First-principles data

DFT (r2SCAN) gives As1 Li1 Sr1 (P6₃/mmc, No. 194) a bulk modulus B of 43 GPa.

DFT (r2SCAN) gives N6 Sr3 Ti2 V1 (P4/nmm, No. 129) a bulk modulus B of 131 GPa.

r2SCAN+rVV10 predicts that Ba2 Cd1 S3 (Pnma, No. 62) has a bulk modulus B of 47 GPa.

DFT (r2SCAN) predicts that F4 Mg13 O28 Sb4 Zn7 (I-42m, No. 121) has a bulk modulus B of 137 GPa.

DFT (r2SCAN) predicts that Au1 Nb6 Re1 (Pm-3, No. 200) has a bulk modulus B of 213 GPa.

DFT (r2SCAN) predicts that Ni1 O3 Pt1 (P2₁/c, No. 14) has a bulk modulus B of 222 GPa.

DFT (r2SCAN) predicts that Hf1 N4 O4 Sc7 (Cmmm, No. 65) has a bulk modulus B of 207 GPa.

MACE-MPA-0 (machine-learned potential) gives Au1 Ge1 Hf4 N2 (P-6m2, No. 187) a bulk modulus B of 150 GPa.

DFT (r2SCAN) gives LaNi2Si2N (I4/mmm) a bulk modulus B of 156 GPa.

DFT-PBEsol gives ordered FeGa₀.₂Al₀.₈ (P4/mmm, No. 123) a bulk modulus B of 191 GPa.

BEEF-vdW predicts that Bi1 Se3 Sn1 (R-3, No. 148) has a bulk modulus B of 14 GPa.

DFT (r2SCAN) gives C2 Ga1 Ti4 (Cmcm, No. 63) a bulk modulus B of 179 GPa.

r2SCAN+rVV10 gives C₁₂H₂₆Br₂CaN₆O₈ (P-1, No. 2) a bulk modulus B of 18 GPa.

DFT (r2SCAN) gives B1 Ca2 Pt6 Sn1 (R-3m, No. 166) a bulk modulus B of 134 GPa.

r2SCAN+rVV10 predicts that Bi4 Sb3 Te1 (P-3m1, No. 164) has a bulk modulus B of 37 GPa.

DFT (r2SCAN) gives ZrIrB2 (Pnma) a bulk modulus B of 250 GPa.

DFT (r2SCAN) predicts that monoclinic wolframite scandium niobate has a bulk modulus B of 180 GPa.

DFT (r2SCAN) predicts that Al1 Nb1 Pd5 (P4/mmm, No. 123) has a bulk modulus B of 178 GPa.

DFT (r2SCAN) predicts that YAB (YAl3(BO3)4) (R32) has a bulk modulus B of 205 GPa.

DFT (r2SCAN) predicts that Nb4SiC3 (P63/mmc) has a bulk modulus B of 253 GPa.

DFT (r2SCAN) gives melilite-type Y₂Be₂GeO₇ a bulk modulus B of 165 GPa.

DFT (r2SCAN) predicts that Lu5 O12 Ru2 (C2/m, No. 12) has a bulk modulus B of 183 GPa.

DFT (r2SCAN) predicts that EuPtIn4 (Cmcm) has a bulk modulus B of 67 GPa.

PET-OMat-S (machine-learned potential) predicts that As1 Rh1 Zr1 (P-62m, No. 189) has a bulk modulus B of 171 GPa.